Calculated properties

When hexagonal AuPdCa₂P₂ [P6̄m2] is calculated with DFT (r2SCAN), the free-carrier plasma frequency is 4.13 eV, the rms band velocity at the Fermi level is 8.89 ×10⁵ m/s, the product of resistivity and mean free path is 25.9 ×10⁻¹⁶ Ω m², the lowest Drude plasma frequency is 0.20 eV, the ħω_p (max) is 5.05 eV and the ρ × λ (best axis) is 17.3 ×10⁻¹⁶ Ω m².
When hexagonal Rh₃SrB₂ [P6/mmm] is calculated with DFT (r2SCAN), the density of states at the Fermi energy is 0.21 per eV per atom.
When ScCoZn [Imma] is calculated with DFT (r2SCAN), the volume is 15.1 A^3/atom.
When a neutral Bi vacancy (VBi) in monoclinic Bi₂Ir [P2₁/c] (Wyckoff position 4e at (0.35, 0.14, 0.62), Bi-rich limit) is calculated with r²SCAN+rVV10, the formation energy before relaxation is 3.62 eV and the total magnetic moment change ΔM is 0.0 μB.
When SrLaCuTe3 [Cmcm] is calculated with hybrid DFT (HSE06), the calculated energy gap is 1.36 eV.
We ran r²SCAN+rVV10 on 4Hc-tantalum(IV) selenide and found that its modulus of elasticity in shear is 28.2 GPa, its Young's modulus is 70.5 GPa, its negative ratio of transverse to axial strain is 0.25, its crystal density is 8.41 g/cm3, its bulk modulus −V(∂P/∂V) is 35.6 GPa and its universal elastic anisotropy (AU) is 4.7. As measured, TaSe2 (phase not stated) has a bulk modulus of 44 GPa. As measured, TaSe2 (α) has a density of 8.6 g/cm³.
When SbS2 [P21] is calculated with r²SCAN+rVV10, the crystal density is 4.28 g/cm3, the formation energy with respect to competing phases is 21 meV per atom and the cohesion energy is 3.23 eV per atom.
We ran DFT (r2SCAN) on cotunnite-type calcium dihydride [Pnma] and found that its optical dielectric constant is 4.10, its ionic dielectric constant ε_ion is 6.79, its optical refractive index is 2.02, its n_max − n_min is 0.047, its sub-bandgap reflectance is 0.115 and its electronic polarizability is 4.29 Å³ per formula unit.
When rhombohedral IrSe₂F [R3m] is calculated with r²SCAN shifted to the HSE06 gap + SOC, the calculated absorption threshold measured from the band-gap energy is 0.27 eV, the energy at which direct absorption first reaches 10 per micrometre is 2.44 eV, the coefficient of direct absorption for 589 nm light is 0.00 per μm and the photovoltaic efficiency limit of a 0.5 μm film from direct optical transitions is 15.0 %.
When hexagonal AuLiBa₂As₂ [P6̄m2] (biaxially strained by -2% in the (101̄0) plane) is calculated with vdW-DF3-opt2, the DOS within ~0.2 eV of EF is 0.021 states/eV per atom.
We ran DFT (r2SCAN) on monoclinic CuCePbSe₄ [P2₁/m] and found that its DOS at EF with SOC is 0.50 per eV per atom.
We ran TM on rhombohedral CuGeAsTe [R3m] and found that its DOS within ~0.2 eV of EF is 0.275 states/eV per atom and its Fermi velocity averaged over the Fermi surface is 4.507 10⁵ m/s.